DFT results

| Crystal | Space group | Method | Result |
|---|---|---|---|
| Sc-Rh compound ScRh3 | P6_3/mmc, No. 194 | r²SCAN | plasma frequency ωp 4.97 eV; RMS Fermi velocity 4.76 ×10⁵ m/s; ρ·λ 10.2 ×10⁻¹⁶ Ω m²; lowest Drude plasma frequency 4.91 eV; max. plasma freq. 5.00 eV; ρλ product along the best axis 9.46 ×10⁻¹⁶ Ω m² |
| Mn6Ge2CN | P-4m2 | r²SCAN | plasma frequency ωp 3.43 eV; RMS Fermi velocity 4.04 ×10⁵ m/s; ρ·λ 18.2 ×10⁻¹⁶ Ω m²; lowest Drude plasma frequency 3.30 eV; max. plasma freq. 3.68 eV; ρλ product along the best axis 17.6 ×10⁻¹⁶ Ω m² |
| Ag3ZnAl6 | P-3m1 | r²SCAN | plasma frequency ωp 6.75 eV; RMS Fermi velocity 10.2 ×10⁵ m/s; ρ·λ 12.0 ×10⁻¹⁶ Ω m²; lowest Drude plasma frequency 6.29 eV; max. plasma freq. 6.97 eV; ρλ product along the best axis 11.5 ×10⁻¹⁶ Ω m² |
| LaRh2Si2 | P4/nmm | r²SCAN | plasma frequency ωp 4.06 eV; RMS Fermi velocity 4.21 ×10⁵ m/s; ρ·λ 13.7 ×10⁻¹⁶ Ω m²; lowest Drude plasma frequency 2.06 eV; max. plasma freq. 4.75 eV; ρλ product along the best axis 10.2 ×10⁻¹⁶ Ω m² |
| tantalum iron arsenide (TaFeAs) | Pnma, No. 62 | r²SCAN | plasma frequency ωp 1.52 eV; RMS Fermi velocity 1.50 ×10⁵ m/s; ρ·λ 34.4 ×10⁻¹⁶ Ω m²; lowest Drude plasma frequency 1.41 eV; max. plasma freq. 1.66 eV; ρλ product along the best axis 30.1 ×10⁻¹⁶ Ω m² |
| Ni-Pd compound Ni2Pd3 | C2/c, No. 15 | r²SCAN | plasma frequency ωp 4.83 eV; RMS Fermi velocity 3.71 ×10⁵ m/s; ρ·λ 10.8 ×10⁻¹⁶ Ω m²; lowest Drude plasma frequency 4.60 eV; max. plasma freq. 5.17 eV; ρλ product along the best axis 10.2 ×10⁻¹⁶ Ω m² |
| Sr-Ca compound SrCa2 | I4/mmm, No. 139 | r²SCAN | plasma frequency ωp 3.87 eV; RMS Fermi velocity 4.46 ×10⁵ m/s; ρ·λ 15.6 ×10⁻¹⁶ Ω m²; lowest Drude plasma frequency 3.72 eV; max. plasma freq. 3.95 eV; ρλ product along the best axis 15.0 ×10⁻¹⁶ Ω m² |
| lanthanum yttrium platinum silicide (LaYPt2Si2) | P-3m1, No. 164 | r²SCAN | plasma frequency ωp 4.79 eV; RMS Fermi velocity 5.26 ×10⁵ m/s; ρ·λ 12.8 ×10⁻¹⁶ Ω m²; lowest Drude plasma frequency 3.02 eV; max. plasma freq. 5.47 eV; ρλ product along the best axis 10.6 ×10⁻¹⁶ Ω m² |
| Ti-Ni-Cu compound TiNi4Cu | F-43m, No. 216 | r²SCAN | plasma frequency ωp 3.87 eV; RMS Fermi velocity 3.38 ×10⁵ m/s; ρ·λ 11.4 ×10⁻¹⁶ Ω m² |
| Ni-Zn-Sn compound NiZnSn | P4/nmm, No. 129 | r²SCAN | plasma frequency ωp 6.16 eV; RMS Fermi velocity 6.90 ×10⁵ m/s; ρ·λ 9.35 ×10⁻¹⁶ Ω m²; lowest Drude plasma frequency 6.14 eV; max. plasma freq. 6.18 eV; ρλ product along the best axis 9.01 ×10⁻¹⁶ Ω m² |
| BaSrAu4 | Immm | r²SCAN | plasma frequency ωp 4.28 eV; RMS Fermi velocity 8.23 ×10⁵ m/s; ρ·λ 22.9 ×10⁻¹⁶ Ω m²; lowest Drude plasma frequency 3.37 eV; max. plasma freq. 4.73 eV; ρλ product along the best axis 19.4 ×10⁻¹⁶ Ω m² |
| palladium silver germanide (Pd12Ag3Ge) | P4/mmm, No. 123 | r²SCAN | plasma frequency ωp 4.62 eV; RMS Fermi velocity 3.49 ×10⁵ m/s; ρ·λ 9.87 ×10⁻¹⁶ Ω m²; lowest Drude plasma frequency 4.59 eV; max. plasma freq. 4.64 eV; ρλ product along the best axis 9.68 ×10⁻¹⁶ Ω m² |